Simulation summary

rhombohedral Al₄C₃ by DFT (r2SCAN) -> specific heat (300 K) 0.808 J/g·K
Ca₂Zr₇O₁₆ (space group R3̄) by DFT (r2SCAN) -> specific heat (300 K) 0.502 J/g·K
FeAs2 (space group Pnnm) by DFT (r2SCAN) -> specific heat (300 K) 0.331 J/g·K